| Crystal | Space group | System | Method | Remark | Result |
|---|---|---|---|---|---|
| Ba2LaAlTe5 | Cmc21 | - | r2SCAN+rVV10 | - | tellurium 5s occupation number per atom 1.8; band center ε_5s − E_VBM of occupied Te states -10.07 eV; tellurium 5p occupation number per atom 4.9; band center ε_5p − E_VBM of occupied Te states -1.58 eV |
| Nb3W3Mo2 | Cmm2 | +3% uniaxial strain parallel to [100] | SevenNet-l3i5 (machine-learned potential) | - | V/N 17 Å^3/atom |
| TiCuAl2 | P4/mmm | - | EAM (force field) | doubtful: it relaxed to a cell whose proportions differ from the given one's by over 8% | V/N 16 Å^3/atom |
| ZrO2 with a Mo3Ru overlayer | - | - | r2SCAN | a learned potential made the glass | work function of the metal surface exposed by separating the interface 4.134 eV; unrelaxed W_ad 2.948 J/m2 |
| AuSb2O6 | P21/c | - | r2SCAN | - | N(E_F) 0.099 per eV per atom |
| BaSrMgAsP | Cmc21 | - | r2SCAN+rVV10 | - | bulk modulus divided by modulus of rigidity 1.56; longitudinal speed of sound 4.44 km/s; transverse speed of sound 2.61 km/s; Debye-averaged speed of sound 2.89 km/s; Debye temperature (Θ_D) 280 K; minimal lattice thermal conductivity (k_min) 0.57 W m⁻¹ K⁻¹ |
| Li2MgSnSe4 | P21 | - | r2SCAN+rVV10 | - | shear elastic modulus 13 GPa; modulus of elasticity 35 GPa |
| Cs3AuGe4 | Pmmn | n-type carriers | HSE06+SOC | - | thermoelectric power (TEP) at 600 K with doping of 1e+18 per cubic centimetre -588 uV/K; thermoelectric power (TEP) at 600 K with doping of 1e+19 per cubic centimetre -391 uV/K; thermoelectric power (TEP) at 600 K with doping of 1e+20 per cubic centimetre -200 uV/K; thermoelectric power (TEP) at 600 K with doping of 1e+21 per cubic centimetre -58 uV/K |
| B33 HfPt | - | - | r2SCAN | - | compliance coefficient S11 (0 K) 8.12 1/TPa; compliance coefficient S22 (0 K) 4.40 1/TPa; compliance coefficient S33 (0 K) 6.64 1/TPa; compliance coefficient S12 (0 K) -1.07 1/TPa; compliance coefficient S13 (0 K) -4.11 1/TPa; compliance coefficient S23 (0 K) -1.69 1/TPa |
| Mo8Pd | I4/mmm | - | PET-MAD-S 1.6 (machine-learned potential) | - | arithmetic mean of the Voigt and Reuss shear moduli 76.18 GPa; E_Hill 202.0 GPa; single-crystal elastic constant C11 290.4 GPa; single-crystal elastic constant C12 150.4 GPa; single-crystal elastic constant C13 128.6 GPa; single-crystal elastic constant C33 343.0 GPa |
| Fe3CoAl | Cm | - | r2SCAN | - | formation energy from the elements -0.2 eV atom⁻¹ |
| Ca2CdP2 | Cmc21 | at T = 300 K | r2SCAN | - | median heat-carrier MFP 43 nm; median heat-carrier speed 2.7 km/s; median relaxation time τ of the heat carriers 15 ps |
| Na3PtH4 | Cmcm | - | r2SCAN | - | imaginary part of the interband dielectric function at 3 eV 1.4; imaginary part of the interband dielectric function at 5 eV 1.8 |
| fcc Au(111)/rhombohedral MgAl2Se4(0001) stack, lattice match 2 | - | - | r2SCAN+rVV10 with HSE06 band edges | this method failed a lab check: a barrier's change between two metals on one substrate | barrier height Φ_Bn 0.910 eV; barrier height Φ_Bp 1.05 eV |
| AgSc5S8 | F-43m | - | r2SCAN | without LO-TO splitting | highest Γ-point phonon frequency 374 cm-1 |
| Ti3CuAl2 | P3m1 | - | HSE12s+SOC | - | density of electronic states g(E) within roughly 0.2 eV on either side of the Fermi level 0.839 states/eV per atom |